Crystal	Space group	Functional	Remark	Result
titanium carbide (Ti$_{6}$C$_{5}$)	C2/m, monoclinic	DFT (r2SCAN)	-	cell volume V (22 atoms) 244.2 Å³
Fe3Pd13	Amm2	DFT (r2SCAN)	-	cell volume V 466.6 Å³; number of atoms in the cell 32; volume per atom 14.58 Å³
ZnFeSb	P4/nmm	DFT (r2SCAN)	doubtful: a missing or small moment may come from starting with too little spin, or none	cell volume V (Z = 2) 97.64 Å³
intermetallic CaZr$_{2}$Pd$_{2}$	I4/mmm, tetragonal	hybrid DFT (HSE06)	-	cell volume V (Z = 2) 232.0 Å³
1T-hafnium(IV) selenide	-	DFT (LDA)	-	cell volume V 69.79 Å³; number of formula units Z 1
alpha-SnS	Pnma	rev-vdW-DF2	-	cell volume V 197.2 Å³; number of formula units Z 4; volume per atom 24.65 Å³
intermetallic BaGa$_{5}$	P6/mmm, hexagonal	SevenNet-0 (machine-learned potential)	-	cell volume V (Z = 1) 139.6 Å³
CoPt2Ni	Cm	optB88-vdW	-	cell volume V 108.0 Å³; number of formula units Z 2